First-principles data

| formula | symmetry | theory | remark | result |
|---|---|---|---|---|
| Li₄Pt₃O₈ | P4₃32, #212 | r2SCAN | - | unit cell volume 606.6 Å³; number of formula units Z 4 |
| Mg₁₆MnAl₁₂ | R3m, #160 | r2SCAN | - | unit cell volume (hexagonal axes) 1694 Å³; number of formula units Z 3 |
| Mg₂GeS₂Te | Cm, #8 | PBEsol | - | unit cell volume (12 atoms) 247.5 Å³ |
| La₂NiZnSb₄ | P4̄m2, #115 | PBEsol | - | unit cell volume (Z = 1) 192.6 Å³ |
| Fe3Co2 | R-3m | r2SCAN | - | unit cell volume (hexagonal axes, 15 atoms) 171.6 Å³ |
| SrSbSe2F | P21/c | r²SCAN+rVV10 | - | unit cell volume (20 atoms) 497.6 Å³ |
| K₃Cr₂P₃S₁₂ | P2₁/c, #14 | PBE+U | it relaxed far from the starting structure | unit cell volume (Z = 4) 2334 Å³ |
| Ge₃Si | R3m, #160 | PBE | - | unit cell volume (hexagonal axes, 12 atoms) 274.2 Å³ |
| Hg₂NaAlAs₂ | Ibam, #72 | MACE-MPA-0 (machine-learned potential) | - | unit cell volume (24 atoms) 624.5 Å³; volume per atom 26.02 Å³ |
| In₂Ga₂BNP₄ | Cm, #8 | r2SCAN | - | unit cell volume 365.3 Å³; number of atoms in the cell 20; volume per atom 18.26 Å³ |
| CaMo₂O₄ | Fd3̄m, #227 | r²SCAN+U+rVV10 | - | unit cell volume 757.1 Å³; number of atoms in the cell 56 |
| ScZr₂Te₆ | P3̄1m, #162 | PBE | - | unit cell volume 285.9 Å³; number of atoms in the cell 9; volume per atom 31.77 Å³ |
| BaMg₂Au₂ | I4/mmm, #139 | r2SCAN | - | unit cell volume 251.9 Å³; number of atoms in the cell 10 |
| Sc₄SbTe₄ | C2/m, #12 | PBEsol | - | unit cell volume (18 atoms) 478.2 Å³; volume per atom 26.57 Å³ |
| Mg2CdO3 | P42/mmc | r2SCAN | - | unit cell volume (12 atoms) 196.2 Å³ |
| Ca₂GaSbO₆ | I4/m, #87 | MACE-MPA-0 (machine-learned potential) | - | unit cell volume (20 atoms) 240.2 Å³ |
| Sc2O2Se | I4/mmm | SevenNet-0 (machine-learned potential) | - | unit cell volume (Z = 2) 149.8 Å³ |
| NaLi2Sb | R3m | MACE-MPA-0 (machine-learned potential) | - | unit cell volume (hexagonal axes) 305.1 Å³; number of formula units Z 3 |
| Nb4InC3 | P63/mmc | SevenNet-l3i5 (machine-learned potential) | - | unit cell volume 217.5 Å³; number of atoms in the cell 16 |
| Ba4Ru3O10 | Cmce | AM05 | - | unit cell volume 981.9 Å³; number of atoms in the cell 68; volume per atom 14.44 Å³ |
| CsCuCdS₂ | Cmme, #67 | BEEF-vdW | - | unit cell volume 583.8 Å³; number of formula units Z 4 |
| CsTaSe3 | Cmc21 | r²SCAN+rVV10 | - | unit cell volume (Z = 4) 603.4 Å³; volume per atom 30.17 Å³ |
| MoPd₂Pt₃ | Cmmm, #65 | r2SCAN | - | unit cell volume (12 atoms) 180.7 Å³ |
| Pt₂SSeTe₂ | R3m, #160 | rVV10 | - | unit cell volume (hexagonal axes) 427.1 Å³; number of atoms in the cell 18 |
| indium trifluoride | R3̄c, #167 | r2SCAN | - | unit cell volume (hexagonal axes, Z = 6) 355.0 Å³ |
| Sc₂PdZn | Fm3̄m, #225 | r2SCAN | - | unit cell volume (Z = 4) 291.8 Å³ |
| MgAg₂In | Fm3̄m, #225 | r2SCAN | - | unit cell volume (Z = 4) 299.5 Å³ |
| La3Fe2RuCo6 | C2/m | PBEsol | doubtful: it relaxed to a cell whose proportions differ from the given one's by over 8% | unit cell volume (Z = 2) 415.5 Å³; volume per atom 17.31 Å³ |
| bismuth tellurium chloride | P6₃mc, #186 | PBE+D3 | - | unit cell volume (Z = 2) 194.7 Å³ |
| B₃AlP₃As | Amm2, #38 | PBEsol | - | unit cell volume 227.2 Å³; number of atoms in the cell 16 |
| BaGaAlS₄ | P4/nbm, #125 | r²SCAN+rVV10 | - | unit cell volume 355.5 Å³; number of atoms in the cell 14 |
| TiVO₄ | Pmn2₁, #31 | vdW-DF | - | unit cell volume 128.3 Å³; number of formula units Z 2; volume per atom 10.69 Å³ |